Computed values

| crystal | symmetry | method | cell volume V (Z = 4) [Å³] | volume per atom [Å³] |
|---|---|---|---|---|
| rocksalt SnAs | Fm-3m | MACE-MPA-0 (machine-learned potential) | 191.2 | 23.90 |